Computed values

Y3Pb (#221) / PBE / cell volume 117.2 Å³ / number of formula units Z 1
AgC2Se2O6F6 (#2) / r2SCAN+D3(BJ) / conventional cell volume (Z = 1) 253.7 Å³
La2Cu3InAl4 (#115) / r2SCAN / volume of the conventional unit cell (10 atoms) 197.8 Å³
Ta2Co (I4/mcm) / r2SCAN-L / unit cell volume 185.3 Å³ / number of atoms in the cell 12
MgLa3Mn (Pm-3m) / MACE-MPA-0 (machine-learned potential) / conventional cell volume 152.7 Å³ / number of formula units Z 1 / volume per atom 30.54 Å³
SrAu (#166) / PBEsol / cell volume (hexagonal axes) 415.7 Å³ / number of formula units Z 6
Ge (#136) / Tersoff (force field) / volume of the unit cell (12 atoms) 315.4 Å³
BeGeAs2 (#122) / HSE06 / unit cell volume (16 atoms) 315.4 Å³
CdZn (Pm-3m) / r2SCAN / conventional cell volume 36.47 Å³ / number of atoms in the cell 2
LiAgGa2S4 (#121) / LAK / volume of the conventional unit cell (16 atoms) 342.5 Å³
PbSi5 (P3m1) / PBEsol / volume of the conventional unit cell 136.3 Å³ / number of atoms in the cell 6
Pd4Ni4SnGe3 (#42) / MACE-MPA-0 (machine-learned potential) / cell volume V 699.7 Å³ / number of formula units Z 4
Nb2Be3Si (#69) / LAK / cell volume 595.7 Å³ / number of formula units Z 8
Pb2SnS3 (#164) / r2SCAN / unit-cell volume 155.8 Å³ / number of atoms in the cell 6
SrMg4In8 (I4/mmm) / r2SCAN / unit cell volume 656.0 Å³ / number of formula units Z 2 / volume per atom 25.23 Å³
Ag3Pd3InSb (#44) / PET-OMAD-S (machine-learned potential) / unit-cell volume 271.6 Å³ / number of formula units Z 2
ordered SrTa0.5Nb0.5NO2 (#79) / HSE06 / unit cell volume 265.4 Å³ / number of atoms in the cell 20
GaAl6N4As3 (R3m) / PBEsol / cell volume V (hexagonal axes, 42 atoms) 627.2 Å³ / volume per atom 14.93 Å³
TaNi2Zn (#123) / PET-OMat-S (machine-learned potential) / unit-cell volume (Z = 1) 52.82 Å³
Co (#229) / PBEsol / cell volume (2 atoms) 21.38 Å³
Na12Mg8GeTe12 (#204) / r2SCAN / volume of the unit cell (Z = 2) 1954 Å³
AlBN2 (#187) / MACE-MPA-0+D3(BJ) (machine-learned potential) / unit cell volume 45.13 Å³ / number of atoms in the cell 4
Y3Ni2Zn9 (#71) / r2SCAN / volume of the unit cell (Z = 2) 469.0 Å³
ordered Ga0.5In0.5N (#166) / r2SCAN / cell volume V (hexagonal axes) 132.4 Å³ / number of atoms in the cell 12 / volume per atom 11.04 Å³